DFT results

ZrNb(PO₄)₃ [R3c, rhombohedral]; r²SCAN (remark: signs depend on the cell's orientation); electro-optic coefficient r33 2.71 pm/V; electro-optic coefficient r22 -0.94 pm/V; electro-optic coefficient r13 -0.51 pm/V; electro-optic coefficient r51 0.08 pm/V
La₆Al₂GeS₁₄ [P3, trigonal]; r²SCAN (remark: signs depend on the cell's orientation); electro-optic coefficient r33 -0.86 pm/V; electro-optic coefficient r11 -0.41 pm/V; electro-optic coefficient r22 -0.35 pm/V; electro-optic coefficient r13 -0.24 pm/V; electro-optic coefficient r51 -0.16 pm/V; electro-optic coefficient r41 0.04 pm/V
BaSnTeO₆ [P312, trigonal]; r²SCAN (remark: signs depend on the cell's orientation); electro-optic coefficient r41 0.20 pm/V; electro-optic coefficient r22 0.12 pm/V
CsIO₃ [Pmn2₁, orthorhombic]; r²SCAN (remark: signs depend on the cell's orientation); electro-optic coefficient r33 -3.59 pm/V; electro-optic coefficient r51 -2.78 pm/V; electro-optic coefficient r13 -2.60 pm/V; electro-optic coefficient r42 -0.35 pm/V; electro-optic coefficient r23 -0.11 pm/V
CuMg2GaSe4 [I-42m]; r²SCAN (remark: signs depend on the cell's orientation); electro-optic coefficient r63 1.36 pm/V; electro-optic coefficient r41 0.30 pm/V
LiPN₂ [I-42d, tetragonal]; r²SCAN (remark: signs depend on the cell's orientation); electro-optic coefficient r41 -0.81 pm/V; electro-optic coefficient r63 -0.17 pm/V
SiTe [Cmc2₁, orthorhombic]; r²SCAN and r²SCAN+rVV10 (remark: signs depend on the cell's orientation); electro-optic coefficient r33 28.6 pm/V; electro-optic coefficient r23 8.98 pm/V; electro-optic coefficient r42 4.56 pm/V; electro-optic coefficient r51 1.25 pm/V; electro-optic coefficient r13 0.38 pm/V
PS₃F [Pc, monoclinic]; r²SCAN and r²SCAN+rVV10 (remark: signs depend on the cell's orientation); electro-optic coefficient r11 -13.5 pm/V; electro-optic coefficient r21 1.90 pm/V; electro-optic coefficient r42 1.38 pm/V; electro-optic coefficient r33 -1.09 pm/V; electro-optic coefficient r51 -0.87 pm/V; electro-optic coefficient r62 0.77 pm/V
BaTaNbS6 [P3]; r²SCAN and r²SCAN+rVV10 (remark: signs depend on the cell's orientation); electro-optic coefficient r33 12.6 pm/V; electro-optic coefficient r11 -3.08 pm/V; electro-optic coefficient r51 0.86 pm/V; electro-optic coefficient r13 -0.71 pm/V; electro-optic coefficient r22 -0.33 pm/V; electro-optic coefficient r41 -0.17 pm/V
La₃GaO₆ [Cmc2₁, orthorhombic]; r²SCAN (remark: signs depend on the cell's orientation); electro-optic coefficient r51 -1.75 pm/V; electro-optic coefficient r13 -1.63 pm/V; electro-optic coefficient r23 -1.60 pm/V; electro-optic coefficient r33 1.54 pm/V; electro-optic coefficient r42 -0.84 pm/V
YWN₃ [R3c, rhombohedral]; r²SCAN (remark: signs depend on the cell's orientation); electro-optic coefficient r33 14.6 pm/V; electro-optic coefficient r51 11.5 pm/V; electro-optic coefficient r13 5.01 pm/V; electro-optic coefficient r22 3.78 pm/V
Nb2MoO8 [P1]; r²SCAN (remark: signs depend on the cell's orientation); electro-optic coefficient r42 -0.27 pm/V; electro-optic coefficient r51 -0.14 pm/V; electro-optic coefficient r63 0.13 pm/V; electro-optic coefficient r62 0.05 pm/V; electro-optic coefficient r13 -0.04 pm/V; electro-optic coefficient r41 0.02 pm/V
Rb₂Ca₂Si₃O₉ [Pc, monoclinic]; r²SCAN (remark: signs depend on the cell's orientation); electro-optic coefficient r23 1.46 pm/V; electro-optic coefficient r33 -0.91 pm/V; electro-optic coefficient r42 0.80 pm/V; electro-optic coefficient r21 0.62 pm/V; electro-optic coefficient r51 -0.28 pm/V; electro-optic coefficient r53 0.25 pm/V
ordered Zr₀.₅Ti₀.₅O₂ [P1, triclinic]; r²SCAN (remark: signs depend on the cell's orientation); electro-optic coefficient r42 -0.39 pm/V; electro-optic coefficient r52 0.25 pm/V; electro-optic coefficient r51 0.24 pm/V; electro-optic coefficient r21 -0.22 pm/V; electro-optic coefficient r63 -0.12 pm/V; electro-optic coefficient r11 -0.01 pm/V
AgGaGeS₄ [I-4, tetragonal]; r²SCAN (remark: signs depend on the cell's orientation); electro-optic coefficient r41 4.18 pm/V; electro-optic coefficient r63 3.14 pm/V; electro-optic coefficient r51 -0.80 pm/V; electro-optic coefficient r13 -0.60 pm/V
W₃Te₂Se₄ [P-6m2, hexagonal]; r²SCAN and r²SCAN+rVV10 (remark: signs depend on the cell's orientation); electro-optic coefficient r22 -0.32 pm/V
BiGaO₃ [Cm, monoclinic]; r²SCAN (remark: signs depend on the cell's orientation); electro-optic coefficient r62 17.3 pm/V; electro-optic coefficient r11 13.6 pm/V; electro-optic coefficient r42 -13.5 pm/V; electro-optic coefficient r21 12.1 pm/V; electro-optic coefficient r33 -2.13 pm/V; electro-optic coefficient r31 2.05 pm/V
orthorhombic MgGeN2 [Pna21]; r²SCAN (remark: signs depend on the cell's orientation); electro-optic coefficient r33 0.82 pm/V; electro-optic coefficient r23 -0.31 pm/V; electro-optic coefficient r13 -0.20 pm/V; electro-optic coefficient r51 -0.10 pm/V; electro-optic coefficient r42 -0.08 pm/V
langasite-type Sr₃Al₃TaSi₂O₁₄; r²SCAN (remark: signs depend on the cell's orientation); electro-optic coefficient r11 0.71 pm/V; electro-optic coefficient r41 -0.04 pm/V
Ta₃SBr₇ [Cm, monoclinic]; r²SCAN and r²SCAN+rVV10 (remark: signs depend on the cell's orientation); electro-optic coefficient r23 0.87 pm/V; electro-optic coefficient r53 0.76 pm/V; electro-optic coefficient r62 -0.12 pm/V; electro-optic coefficient r21 -0.05 pm/V
Zn₂(SeO₄)(TeO₃) [P2₁, monoclinic]; r²SCAN (remark: signs depend on the cell's orientation); electro-optic coefficient r12 0.78 pm/V; electro-optic coefficient r63 -0.04 pm/V
SrLaMgTaO₆ [Pc, monoclinic]; r²SCAN (remark: signs depend on the cell's orientation); electro-optic coefficient r42 -4.43 pm/V; electro-optic coefficient r23 -4.30 pm/V; electro-optic coefficient r13 3.51 pm/V; electro-optic coefficient r51 3.01 pm/V; electro-optic coefficient r11 -1.73 pm/V; electro-optic coefficient r31 1.40 pm/V
Ba₂ScGaS₅ [Cmc2₁, orthorhombic]; r²SCAN and r²SCAN+rVV10 (remark: signs depend on the cell's orientation); electro-optic coefficient r42 -1.65 pm/V; electro-optic coefficient r23 -1.60 pm/V; electro-optic coefficient r13 1.41 pm/V; electro-optic coefficient r33 -1.24 pm/V; electro-optic coefficient r51 1.19 pm/V
BiAlTeCl₄ [I-4, tetragonal]; r²SCAN and r²SCAN+rVV10 (remark: signs depend on the cell's orientation); electro-optic coefficient r13 4.24 pm/V; electro-optic coefficient r51 3.29 pm/V; electro-optic coefficient r41 -1.65 pm/V; electro-optic coefficient r63 1.24 pm/V